Simulation summary

NaCaYF6 in P3 by r2SCAN => E_form -4.1 eV/atom
Al3O in P6322, hexagonal by MS0 => E_form -0.6 eV/atom